{"compound": "Ba3O", "space_group": "Cmme", "method": "r2SCAN", "first-stage gravimetric Al uptake capacity [%]": 1.6}